Computed values

compound & symmetry & theory & remark & result & lab value \\
\hline
Sc$_{2}$SbTe$_{5}$ & P1 & r2SCAN+rVV10 & - & highest magnetic moment on any atom 0.24 μ_B; saturation magnetisation μ_0M_s 0.00 T; magnetic energy difference ΔE = E$_{other}$ − E$_{FM}$ (lowest-energy other order) -4 meV per magnetic atom & - \\
ScVO$_{3}$ (scandium vanadium oxide) & P6$_{3}$mc & r2SCAN+U & the magnetic order is undecided & highest magnetic moment on any atom 1.49 μ_B; saturation magnetisation μ_0M_s 0.41 T; magnetic energy difference ΔE = E$_{other}$ − E$_{FM}$ (lowest-energy other order) 0.0 meV per magnetic atom & - \\
Ru$_{2}$IrO$_{6}$ (ruthenium iridium oxide) & P4$_{2}$/mnm & DFT (r2SCAN) & - & highest magnetic moment on any atom 0.59 μ_B; saturation magnetisation μ_0M_s 0.00 T; abs((N_↑ − N_↓)/(N_↑ + N_↓)) at E$_{F}$ 0.00 %; magnetic energy difference ΔE = E$_{other}$ − E$_{FM}$ (lowest-energy other order) -14 meV per magnetic atom & - \\
Cu6B12O25 & P1 & r2SCAN+U & the magnetic order is undecided & highest magnetic moment on any atom 0.74 μ_B; saturation magnetisation μ_0M_s 0.12 T; magnetic energy difference ΔE = E$_{other}$ − E$_{FM}$ (lowest-energy other order) -1 meV per magnetic atom & - \\
Ba2YbF6 & Cmce & DFT (r2SCAN) & - & highest magnetic moment on any atom 0.13 μ_B & - \\
Mg3Co4Ge3 & Cmcm & DFT (r2SCAN) & the magnetic order is undecided & highest magnetic moment on any atom 1.78 μ_B; saturation magnetisation μ_0M_s 0.00 T; abs((N_↑ − N_↓)/(N_↑ + N_↓)) at E$_{F}$ 0.00 %; magnetic energy difference ΔE = E$_{other}$ − E$_{FM}$ (lowest-energy other order) 0.0 meV per magnetic atom & - \\
TaVO4 & I41md & r2SCAN+U+rVV10 & - & highest magnetic moment on any atom 1.53 μ_B; saturation magnetisation μ_0M_s 0.35 T; magnetic energy difference ΔE = E$_{other}$ − E$_{FM}$ (lowest-energy other order) 6 meV per magnetic atom & - \\
Ti$_{10}$O$_{19}$ (titanium oxide) & P$\bar{1}$ & DFT (r2SCAN) & the magnetic order is undecided & highest magnetic moment on any atom 0.26 μ_B; saturation magnetisation μ_0M_s 0.04 T; abs((N_↑ − N_↓)/(N_↑ + N_↓)) at E$_{F}$ 79 %; magnetic energy difference ΔE = E$_{other}$ − E$_{FM}$ (lowest-energy other order) -3 meV per magnetic atom & - \\
HfCo$_{2}$Ni$_{6}$Pt$_{19}$Ag$_{6}$Au$_{2}$ & P$\bar{3}$m1 & DFT (r2SCAN) & the magnetic order is undecided & highest magnetic moment on any atom 2.23 μ_B; saturation magnetisation μ_0M_s 0.00 T; abs((N_↑ − N_↓)/(N_↑ + N_↓)) at E$_{F}$ 0.00 %; magnetic energy difference ΔE = E$_{other}$ − E$_{FM}$ (lowest-energy other order) -2.2 meV per magnetic atom & - \\
Ba3Y2Cu2PtO10 & C2/m & r2SCAN+U & - & highest magnetic moment on any atom 0.64 μ_B; saturation magnetisation μ_0M_s 0.00 T; magnetic energy difference ΔE = E$_{other}$ − E$_{FM}$ (lowest-energy other order) -3 meV per magnetic atom & - \\
Ba$_{7}$Ru$_{2}$O$_{12}$ (barium ruthenium oxide) & P2$_{1}$2$_{1}$2 & DFT (r2SCAN) & - & highest magnetic moment on any atom 1.51 μ_B; saturation magnetisation μ_0M_s 0.00 T; magnetic energy difference ΔE = E$_{other}$ − E$_{FM}$ (lowest-energy other order) -7 meV per magnetic atom & - \\
La3AgO5 & P3m1 & DFT (r2SCAN) & - & highest magnetic moment on any atom 0.11 μ_B; saturation magnetisation μ_0M_s 0.01 T; abs((N_↑ − N_↓)/(N_↑ + N_↓)) at E$_{F}$ 27 %; magnetic energy difference ΔE = E$_{other}$ − E$_{FM}$ (lowest-energy other order) 8 meV per magnetic atom & - \\
Os$_{3}$O$_{8}$ (osmium oxide) & Cmmm & r2SCAN+rVV10 & the magnetic order is undecided & highest magnetic moment on any atom 0.23 μ_B; saturation magnetisation μ_0M_s 0.00 T; abs((N_↑ − N_↓)/(N_↑ + N_↓)) at E$_{F}$ 0.00 %; magnetic energy difference ΔE = E$_{other}$ − E$_{FM}$ (lowest-energy other order) -3 meV per magnetic atom & - \\
Zn$_{2}$TiTe$_{4}$ (zinc titanium telluride) & P3 & r2SCAN+rVV10 & the magnetic order is undecided & highest magnetic moment on any atom 0.06 μ_B; saturation magnetisation μ_0M_s 0.00 T; abs((N_↑ − N_↓)/(N_↑ + N_↓)) at E$_{F}$ 6 %; magnetic energy difference ΔE = E$_{other}$ − E$_{FM}$ (lowest-energy other order) 0.0 meV per magnetic atom & - \\
quadruple perovskite YCu3Fe4O12 & Im-3 & r2SCAN+U & - & highest magnetic moment on any atom 3.90 μ_B; saturation magnetisation μ_0M_s 0.00 T; magnetic energy difference ΔE = E$_{other}$ − E$_{FM}$ (lowest-energy other order) -199 meV per magnetic atom & - \\
ZnCo$_{3}$O$_{4}$ (zinc cobalt oxide) & I$\bar{4}$2m & r2SCAN+U & - & highest magnetic moment on any atom 2.45 μ_B; saturation magnetisation μ_0M_s 0.00 T; magnetic energy difference ΔE = E$_{other}$ − E$_{FM}$ (lowest-energy other order) -58 meV per magnetic atom & - \\
Fe$_{3}$Co$_{2}$ intermetallic & R$\bar{3}$m & DFT (r2SCAN) & - & highest magnetic moment on any atom 3.00 μ_B; saturation magnetisation μ_0M_s 2.47 T; abs((N_↑ − N_↓)/(N_↑ + N_↓)) at E$_{F}$ 37 %; magnetic energy difference ΔE = E$_{other}$ − E$_{FM}$ (lowest-energy other order) 231 meV per magnetic atom & Fe3Co2 (Im-3m): saturation magnetisation 2.45 T (film, electrodeposited with 3 g/L reducer additive, unannealed, under 0.8% boron, VSM) \\
Mn$_{4}$Co$_{3}$ intermetallic & R$\bar{3}$ & DFT (r2SCAN) & - & highest magnetic moment on any atom 3.44 μ_B; saturation magnetisation μ_0M_s 1.83 T; abs((N_↑ − N_↓)/(N_↑ + N_↓)) at E$_{F}$ 85 %; magnetic energy difference ΔE = E$_{other}$ − E$_{FM}$ (lowest-energy other order) -116 meV per magnetic atom & - \\
Ni$_{2}$Rh$_{2}$O$_{5}$ (nickel rhodium oxide) & P321 & r2SCAN+U & - & highest magnetic moment on any atom 1.65 μ_B; saturation magnetisation μ_0M_s 0.00 T; magnetic energy difference ΔE = E$_{other}$ − E$_{FM}$ (lowest-energy other order) -73 meV per magnetic atom & - \\
Na$_{8}$Tl$_{7}$PbNi$_{8}$F$_{48}$ & P3 & DFT (r2SCAN) & the magnetic order is undecided & highest magnetic moment on any atom 1.80 μ_B; saturation magnetisation μ_0M_s 0.01 T; magnetic energy difference ΔE = E$_{other}$ − E$_{FM}$ (lowest-energy other order) 0.0 meV per magnetic atom & - \\
Fe$_{3}$Co$_{3}$N$_{2}$ (iron cobalt nitride) & P321 & DFT (r2SCAN) & - & highest magnetic moment on any atom 2.66 μ_B; saturation magnetisation μ_0M_s 0.00 T; abs((N_↑ − N_↓)/(N_↑ + N_↓)) at E$_{F}$ 0.00 %; magnetic energy difference ΔE = E$_{other}$ − E$_{FM}$ (lowest-energy other order) -39 meV per magnetic atom & - \\
CaCuGe2O6 & C2/c & r2SCAN+U & - & highest magnetic moment on any atom 0.76 μ_B; saturation magnetisation μ_0M_s 0.00 T; magnetic energy difference ΔE = E$_{other}$ − E$_{FM}$ (lowest-energy other order) -4 meV per magnetic atom & - \\
ScMgMn$_{2}$Ge$_{2}$ (scandium magnesium manganese germanide) & P4mm & DFT (r2SCAN) & - & highest magnetic moment on any atom 3.47 μ_B; saturation magnetisation μ_0M_s 0.00 T; abs((N_↑ − N_↓)/(N_↑ + N_↓)) at E$_{F}$ 0.00 %; magnetic energy difference ΔE = E$_{other}$ − E$_{FM}$ (lowest-energy other order) -78.8 meV per magnetic atom & - \\
Gd$_{4}$O$_{5}$ (gadolinium oxide) & I4cm & DFT (r2SCAN) & the magnetic order is undecided & highest magnetic moment on any atom 6.96 μ_B; saturation magnetisation μ_0M_s 1.62 T; magnetic energy difference ΔE = E$_{other}$ − E$_{FM}$ (lowest-energy other order) -2 meV per magnetic atom & - \\